First-principles data

Formula; Space group; Method; Unit-cell volume [Å³]; Number of atoms in the cell
Zr2Al; I4/mcm; CHGNet 0.3.0 (machine-learned potential); 252.9; 12
zirconium(IV) oxide; C2/m; rigid-ion Morse (force field); 266.0; 18